First-principles data

Task: estimate the MEAM (force field) result for FeCo₄Ni₂ (space group R3m).
Answer: volume of the conventional unit cell (hexagonal axes) 234.2 Å³ and number of formula units Z 3

Q: What does r2SCAN give for gadolinite (Y₂Be₂FeSi₂O₁₀)?
A: The volume of the conventional unit cell (34 atoms) is 353.3 Å³.

Q: What does r²SCAN+rVV10 give for YbOCl (space group R3̄m)?
A: The volume of the conventional unit cell (hexagonal axes, 18 atoms) is 328.3 Å³ and the volume per atom is 18.24 Å³.

Q: What does PBEsol give for KNaSe (space group Pnma)?
A: The volume of the conventional unit cell is 329.0 Å³ and the number of formula units Z is 4.

Q: What does r2SCAN give for La₃Mg₃PtSi₂ (space group P6̄2m)?
A: The volume of the conventional unit cell is 216.9 Å³ and the number of atoms in the cell is 9.

Task: estimate the r²SCAN+D4 result for (Se₂S₆)(I₂) (space group P2/c).
Answer: volume of the conventional unit cell 639.8 Å³ and number of formula units Z 2

Task: estimate the GFN1-xTB (tight binding) result for SnGe4C7 (space group P3m1).
Answer: volume of the conventional unit cell 135.9 Å³, number of atoms in the cell 12 and volume per atom 11.33 Å³

Task: estimate the PET-OMAD-S (machine-learned potential) result for Ga₃Al₂P₄As (space group R3m).
Answer: volume of the conventional unit cell (hexagonal axes) 622.0 Å³, number of formula units Z 3 and volume per atom 20.73 Å³

Q: What does vdW-DF-cx give for TiNF (space group Pmmn)?
A: The volume of the conventional unit cell (Z = 2) is 71.04 Å³.

Q: What does PBEsol give for TiGe (space group F4̄3m)?
A: The volume of the conventional unit cell is 191.4 Å³ and the number of atoms in the cell is 8.

Q: What does PBEsol give for CaCu₄P₂ (space group R3̄m)?
A: The volume of the conventional unit cell (hexagonal axes) is 302.3 Å³, the number of atoms in the cell is 21 and the volume per atom is 14.40 Å³.

Task: estimate the PBEsol result for Zr₃Mo₃Ge₂Si (space group P6̄2m).
Answer: volume of the conventional unit cell 151.1 Å³ and number of atoms in the cell 9